Calculated properties

At the PBEsol level, PbS2 (P4/nmm) shows a conventional cell volume of 129.4 Å³ and a number of atoms in the cell of 6.